Calculated properties

When MgNiPtO4 in Imma is calculated with r2SCAN+U, the minimum Mg–O interatomic distance is 1.96 Å, the minimum Pt–O interatomic distance is 2.02 Å and the minimum Ni–O interatomic distance is 2.05 Å. We ran r2SCAN on Ba8PdAg2Au in No. 10 and found that its minimum Ba–Pd interatomic distance is 3.20 Å, its minimum Ba–Au interatomic distance is 3.28 Å and its minimum Ba–Ag interatomic distance is 3.35 Å. We ran r2SCAN on GaTi5S8 in C2/m and found that its minimum Ti–S interatomic distance is 2.39 Å and its minimum Ga–S interatomic distance is 3.32 Å. We ran r2SCAN on Ca2AuP in No. 38 and found that its minimum Au–P interatomic distance is 2.79 Å, its minimum Ca–P interatomic distance is 3.00 Å and its minimum Ca–Au interatomic distance is 3.01 Å. We ran r2SCAN on TlPbIrO4 in No. 74 and found that its minimum Ir–O interatomic distance is 1.97 Å, its minimum Pb–O interatomic distance is 2.40 Å and its minimum Tl–O interatomic distance is 2.40 Å. When La2Pt3AgSn4 in No. 115 is calculated with r2SCAN, the minimum Pt–Sn interatomic distance is 2.62 Å, the minimum Ag–Sn interatomic distance is 2.72 Å and the minimum La–Sn interatomic distance is 3.48 Å. When K4Mg3MnF12 in No. 229 is calculated with r2SCAN+U, the minimum Mg–F interatomic distance is 1.95 Å, the minimum Mn–F interatomic distance is 2.09 Å and the minimum K–F interatomic distance is 2.85 Å. We ran r2SCAN on BaAg3Ga in No. 74 and found that its minimum Ag–Ga interatomic distance is 2.59 Å and its minimum Ba–Ag interatomic distance is 3.44 Å.